VPd$_{4}$Zn intermetallic in P4/mmm
functional: DFT (r2SCAN)
bulk elastic modulus: 167 GPa

ErCo5P3 in Pnma, orthorhombic
functional: DFT (r2SCAN)
mean Bader atomic volume of erbium: 13.2 Å^3
mean Bader atomic volume of cobalt: 10.4 Å^3
mean Bader atomic volume of phosphorus: 13.9 Å^3

chalcopyrite ZnSiP$_{2}$, P-on-Zn antisite ($\mathrm{P_{Zn}}$), under the most favorable growth conditions for the defect
functional: r2SCAN with HSE06 band edges
formation energy at the VBM for charge state +3: 0.23 eV
formation energy at the VBM for charge state +2: 0.39 eV
formation energy at the VBM for charge state +1: 0.99 eV
formation energy at the VBM for charge state 0: 2.30 eV
formation energy at the VBM for charge state -1: 3.89 eV

Mg2HgS3 in Fdd2, electrons
functional: HSE06 with spin–orbit coupling
300 K Seebeck coefficient when doped to 1e+18 carriers per cubic centimeter: -319 μV/K
300 K Seebeck coefficient when doped to 1e+19 carriers per cubic centimeter: -141 μV/K
300 K Seebeck coefficient when doped to 1e+20 carriers per cubic centimeter: -38 μV/K